First-principles data

Cd2WC2 (Imm2) was studied in PBE, where its cell volume equals 193.4 Å³ and its number of formula units Z equals 2.
Within HSE06, Cu₂CdSnSe₃S (Cm) is found to have a cell volume (Z = 2) of 383.5 Å³ and a volume per atom of 23.97 Å³.
Within PBEsol, Mg2La2Li2Si3Ge (C2) is found to have a cell volume of 406.3 Å³ and a number of formula units Z of 2.
Ge₂Sn₄SiC (Amm2) was studied in PBEsol, where its cell volume (16 atoms) equals 396.8 Å³.
Within HSE06, HfFeAs (P-62m) (remark: not the ground state; doubtful) is found to have a cell volume of 144.7 Å³ and a number of formula units Z of 3.
LaYAl₂ (P4/mmm) was studied in rMS-RPBEl, where its cell volume equals 101.8 Å³ and its number of atoms in the cell equals 4.
Gd₂SiWO₈ (I-4) was studied in SevenNet-0+D3(BJ) (machine-learned potential), where its cell volume (Z = 2) equals 289.9 Å³ and its volume per atom equals 12.08 Å³.
Within r2SCAN, Sc₂NiAl (P4/mmm) is found to have a cell volume (Z = 1) of 70.04 Å³.
Within PET-MAD-S 1.6 (machine-learned potential), HfNb₂ (Cmcm) is found to have a cell volume (Z = 4) of 234.0 Å³ and a volume per atom of 19.50 Å³.
MgSn₃O₄ (P4mm) was studied in rev-vdW-DF2, where its cell volume equals 143.4 Å³ and its number of atoms in the cell equals 8.
Within r²SCAN+rVV10, tetragonal antiperovskite lithium hydroxide chloride is found to have a cell volume (Z = 1) of 56.15 Å³.
PdCuSn2 (R3) was studied in PET-MAD-S 1.6 (machine-learned potential), where its cell volume (hexagonal axes, Z = 9) equals 703.0 Å³ and its volume per atom equals 19.53 Å³.
TiNiAs (P4/nmm) was studied in r²SCAN+rVV10, where its cell volume (Z = 2) equals 81.90 Å³.
Within HSE06, PbSnCdSe₃ (I4mm) is found to have a cell volume of 323.7 Å³, a number of formula units Z of 2 and a volume per atom of 26.98 Å³.
Within PBE, HfV₂Ni₉ (R-3m) is found to have a cell volume (hexagonal axes) of 423.4 Å³ and a number of formula units Z of 3.
Within r²SCAN+SOC, AlLa (Pm-3m) is found to have a cell volume (Z = 1) of 55.34 Å³.